According to r2SCAN+rVV10, trigonal TaWSe2Te2 (P3m1) has a unit-cell edge length a of 3.491 Å, a c-axis lattice parameter of 13.62 Å, a density ρ of 8.985 g/cm3, an average nearest-neighbor distance of 2.630 Å, a distance from selenium to the closest atom in its first coordination shell of 2.563 Å and a largest Se–ligand distance in the first coordination shell of 2.577 Å.

At the r2SCAN+rVV10 level, cubic Sr3SnN (Pm-3m) shows a magnetization of 0.033 T and a spin polarisation at the Fermi level of -36 %.

According to r2SCAN+rVV10, rhombohedral Mn3PtS8 (R-3m) (at 600 K) has a lattice thermal conductivity κL of an individual 100 nm crystallite along the a axis of 9.8 W/mK, a grain-interior phonon thermal conductivity parallel to b at 100 nm grain size of 9.8 W/mK and a grain-interior phonon thermal conductivity parallel to c at 100 nm grain size of 0.81 W/mK.

At the PBEsol, with HSE06's band energies level, orthorhombic Sr2SnSe2S2 (Ama2) shows an ambipolar electron-hole mobility of 11.9 cm²/(V s).

According to HSE, a (001)-oriented monoclinic TiTaO4 surface (P2/c) (10.0 Å film) has a surface ionization energy of 5.12 eV.

According to r2SCAN+rVV10, a (102)-oriented stannite Cu2CdSiTe4 surface (I-42m) has a surface energy γ of 0.51 J m-2.

According to rev-vdW-DF2, orthorhombic HfPdSi (Pnma) has a computed electronic gap between occupied and empty levels of 0.000 eV.

At the r²SCAN level, TaMoRhCo (Fmmm) shows a computed energy gap of 0.00 eV.

According to r²SCAN, cubic MgZr7 (Fm-3m) has an optical dielectric constant (real part, 633 nm) of -6.6 and an imaginary part of the dielectric function at 633 nm of 17.

At the HSE level, tetragonal V2In (I4/mmm) shows a ΘD (elastic) of 469.4 K.

At the r²SCAN level, tetragonal CrFeNi2 (P4/mmm) shows a ρλ figure of merit along the worst transport axis of 19.4 ×10⁻¹⁶ Ω m² and a current spin polarisation P of 23 %.

At the r²SCAN level, monoclinic ScHf5N5 (C2/m) shows an unscreened Drude plasma frequency ħω_p of 4.12 eV, an unscreened plasma energy (minimum over polarisation directions) of 3.82 eV, a position of the lowest plasmon resonance of 18.55 eV, a plasmonic quality factor −ε1/ε2 at 633 nm of 0.36, a solar-weighted absorptance of an optically thick sample of 41 % and a VLT (10 nm film) of 32 %.

At the SevenNet-0 (machine-learned potential) level, orthorhombic Sc4BiSe3 (Pmmm) shows a cell volume per atom of 22.6 Å³ per atom.

According to Boltzmann equation in PET-MAD, on a structure that the potential relaxed and DFT didn't, rhombohedral RbGeB3 (R-3m) (temperature: 300) has an isotropic average of the lattice thermal conductivity κl at room temperature from MLP-based BTE calculations of 11.26 W/mK, a phonon thermal conductivity in the direction of highest conductivity at room temperature from Boltzmann transport calculations with an ML potential of 14.65 W/mK, a lowest directional lattice thermal conductivity at room temperature from the Boltzmann transport equation with a machine-learning interatomic potential of 4.48 W/mK, a max-to-min anisotropy ratio of the phonon thermal conductivity at room temperature from BTE calculations with a machine-learned force field of 3.27, a mean phonon thermal conductivity κph at room temperature for isotopically pure material (Boltzmann transport, machine-learned force field) of 12.23 W/mK and a mean ratio of phonon linewidth to phonon frequency at room temperature from the Boltzmann equation with MLIP force constants of 0.62 %.

At the r²SCAN level, Zr5IrCu4 (P4/mmm) shows a relative change in magnetic moment per unit volumetric strain, (dM/M)/(dV/V) of 0.62 and a bulk modulus of 137 GPa.

At the HSE06 + SOC level, CB electrons in tetragonal Cu3PS4 (I-42m) shows a peak thermoelectric power factor per relaxation time at room temperature of 6.8 ×10¹⁰ W/(m K² s), a peak thermoelectric power factor per relaxation time at 600 K of 24 ×10¹⁰ W/(m K² s) and a peak thermoelectric power factor per relaxation time at 900 K of 47 ×10¹⁰ W/(m K² s).